Simulation summary

Formula & Method & Remark & Result \\
\hline
Pnma Pd3B(010) on P42/mnm TiO2(110) & r2SCAN+rVV10 & this method failed a lab check: work of separation & work of separation 1.00 J/m² \\
rhombohedral Ni3C(01-12)/orthorhombic SnS(100) & r2SCAN+rVV10 & this method failed a lab check: work of separation & work of separation 2.36 J/m² \\
Fm-3m Pd(100) on Fm-3m NaI(100) & r2SCAN+rVV10 & this method failed a lab check: work of separation & work of separation 0.936 J/m² \\
cubic KCl(100)/TiO2(100) [P42/mnm] & r2SCAN+rVV10 & - & work of separation 0.358 J/m²; d_min (film–substrate) 2.61 Å; interface dipole barrier -0.768 eV \\
cubic LaMg2(100)/tetragonal BaNb4O6(001) & r2SCAN+rVV10 & - & work of separation 2.27 J/m²; d_min (film–substrate) 2.15 Å; contact potential difference V_CPD 0.0841 eV \\
cubic RbMnF3(110)/monoclinic As2Se3(010) & r2SCAN+rVV10 & - & work of separation 0.404 J/m²; d_min (film–substrate) 2.86 Å; interface dipole barrier 0.362 eV \\
Fm-3m TiC(100) on R3m InSe(0001) & r2SCAN+rVV10 & this method failed a lab check: work of separation & work of separation 0.37 J/m² \\
bcc Na(110)/cubic Cu3Au(111), coincidence cell 3 & r2SCAN+rVV10 & - & work of separation 1.48 J/m²; d_min (film–substrate) 2.67 Å; contact potential difference V_CPD -2.05 eV \\